DFT results

compound; space group; functional; volume of the conventional unit cell [Å³]; number of atoms in the cell; volume per atom [Å³]
CaZr(AsO4)2; I-4m2; r2SCAN meta-GGA; 296.9; 24; 12.37